Simulation summary

1. RbKAgF6 in Cm: r2SCAN + SOC magnetocrystalline anisotropy constant 0.19 MJ/m³, magnetic anisotropy ΔE 0.17 meV per magnetic atom
2. Mn6InGaC2 in Fm-3m: HISS total magnetic moment per atom 2.4 μB/atom
3. BaMg2Au in Cmcm: r2SCAN closest Mg–Au contact distance 2.84 angstrom, closest Ba–Au contact distance 3.31 angstrom
4. BeAl2SiN4 in I-42m: HSE06 calculated direct band gap 4.69 eV
5. K₂DyNpO₆ in Fm3̄m: HSE06 (remark: 4f levels left out) calculated direct band gap 3.10 eV, calculated band gap in the presence of spin-orbit coupling 2.75 eV, calculated min. direct gap (incl. SOC) 2.75 eV
6. BiCuOSe in P4/nmm, hole self-trapping: r2SCAN (remark: no self-trapped carrier was found) self-trapping energy EST 0.00 eV
7. spinel CdCr₂Se₄: r2SCAN formation enthalpy -0.8 eV per atom
8. Cs4TeHI in I4mm, (100) surface, 8.5 Å film: WC VBM depth below vacuum 2.0 eV
9. Cu₂SiO₃ in C2: r2SCAN calculated density 4.53 g/cc, energy relative to the most stable decomposition products 46 meV per atom, cohesive energy 5.22 eV per atom
10. strontium stannate/KNb0.75Ta0.25O3 heterostructure, pseudomorphic on KNb0.75Ta0.25O3(001): a dielectric-dependent hybrid + SOC VBO (SrSnO3 relative to KNb0.75Ta0.25O3) -0.615 eV, calculated bandgap of SrSnO₃ 4.503 eV, calculated bandgap of KNb0.75Ta0.25O3 3.019 eV
11. Sr₈Sb₅I in I4̄: r2SCAN+rVV10 C11 70.6 GPa, C12 15.1 GPa, C13 14.8 GPa, C33 73.0 GPa, C44 18.2 GPa, C66 17.9 GPa
12. Y₆As₃P₂Se in C2/m: r2SCAN C11 194 GPa, C12 30.2 GPa, C13 33.7 GPa, C22 162 GPa, C23 65.2 GPa, C33 157 GPa
13. In2AlP3 in I-4m2: r2SCAN G 39 GPa, Young's modulus 100 GPa
14. YAg₂IO₆ in R3̄: r2SCAN shifted to the HSE06 gap direct absorption onset at α = 1 μm⁻¹ 3.69 eV, calculated absorption onset energy minus bandgap 0.74 eV, direct absorption onset at α = 10 μm⁻¹ 4.50 eV, direct optical absorption coefficient α at λ = 589 nm 0.00 per μm, ideal solar cell efficiency η (thickness L = 0.5 μm, direct absorption) 0.6 %
15. CaMg₂Ni₉ in R3̄m, (101̄1) surface plane, top layer half a plane of Ca, then Ni: r2SCAN sphere-integrated magnetic moment of the topmost nickel atoms 0.63 μB
16. VCo₂Pt₆ in Fmmm: r2SCAN B0 240 GPa
17. Bi2FeTe5 in P-3m1: r2SCAN+rVV10 calculated density 7.34 g/cc, energy relative to the most stable decomposition products 93 meV per atom, cohesive energy 2.93 eV per atom
18. BaZnAlGa₂ in Imm2: HSE06 (remark: without LO-TO splitting) highest-frequency Γ mode without LO–TO splitting 235 cm⁻¹
19. W₃V in Fm3̄m: SOGGA density of states N(E) averaged over approximately EF ± 0.4 eV 0.441 states/eV per atom
20. CuAsO₃ in R3̄: HSE06 + SOC intrinsic Seebeck coefficient along the a axis at 600 K -573 μV K⁻¹, intrinsic Seebeck coefficient along the a axis at 900 K -371 μV K⁻¹, Seebeck coefficient along c at zero doping and T = 600 K -534 μV K⁻¹, Seebeck coefficient along c at zero doping and T = 900 K -353 μV K⁻¹
21. double perovskite Ba₂ScSbO₆: diffusion Monte Carlo on cohesion (with LDA's fixed nodes, against r2SCAN) ΔE_coh (DMC − DFT) -0.07 eV per atom
22. LaY2C6 in C2/m: r2SCAN C–C nearest-neighbor distance 1.29 angstrom, closest Y–C contact distance 2.44 angstrom, closest La–C contact distance 2.62 angstrom
23. HgSn₃SbP in P2₁/m, (001) surface plane, top layer Sb, then 2 Sn: r2SCAN+rVV10 direction-averaged surface stress (tensile positive) 0.4 N/m
24. Ca₈Cr₃N₈ in C2/m: r2SCAN (remark: metallic, and in good metals electrons carry most of the heat) ratio of bulk to shear moduli (K/G) 1.78, longitudinal sound velocity 6.66 km/s, vt 3.78 km/s, average sound velocity 4.20 km/s, θD 495 K, amorphous limit of the lattice thermal conductivity 1.2 W m⁻¹ K⁻¹
25. Co₂Ni₉Zn in P4/mmm: HSE06 calculated bandgap 0.0 eV
26. Ba₂PdGa₃Ge₄ in P4̄m2: r2SCAN spectral width of the indefinite-permittivity range 0.00 eV, ⟨ε2^inter⟩ (800–2500 nm) 37
27. Sc₂OSe₂ in P3̄, temperature: 300: Boltzmann equation in PET-MAD, on a structure that the potential relaxed and DFT didn't directionally averaged lattice contribution to the thermal conductivity at 300 K (MLFF + BTE) 2.34 W m⁻¹ K⁻¹, MLIP-BTE lattice thermal conductivity κL in the best-conducting direction at 300 K 2.49 W m⁻¹ K⁻¹, lowest directional lattice thermal conductivity at 300 K from the Boltzmann transport equation with a machine-learning interatomic potential 2.06 W m⁻¹ K⁻¹, MLIP-based Boltzmann-transport lattice thermal conductivity anisotropy (highest/lowest direction) at 300 K 1.21, direction-averaged LTC in the isotopically pure limit at 300 K (MLP-based phonon BTE) 2.36 W m⁻¹ K⁻¹, mean ratio of phonon linewidth to phonon frequency at 300 K from the Boltzmann equation with MLIP force constants 2.28 %
28. Sr₂RhIr₃Sb₄ in P4̄m2: r2SCAN density of states at the Fermi level 0.42 per eV per atom
29. Fe₇Ga in I4/mmm, ε_biax = +3% in the (110) plane: AM05 calculated bandgap 0.0 eV
30. AuRhS₂ in P2/c: r2SCAN effective mass of electrons 0.34 m0
31. RuCo₅Cu₂ in P6̄m2, Au on the Cu site (Au_Cu), Au doping level: 12.5%: r2SCAN density of states N(E) averaged over approximately EF ± 0.4 eV 0.795 states/eV per atom, spin polarisation in the vicinity of the Fermi level -48.25 %, total magnetization of the cell 39.27 μB, maximum site-projected spin moment 1.935 μB
32. amorphous Si₀.₈₆Ca₀.₁₄OxNy (N/(N+O) = 0.59): r2SCAN+rVV10 (remark: a learned potential made the glass) mass density (ρ) 2.813 g/cc, Young's modulus 152 GPa, average cation coordination number 4.28, average nearest-neighbor bond length 1.856 angstrom, formation energy per atom -1.85 eV per atom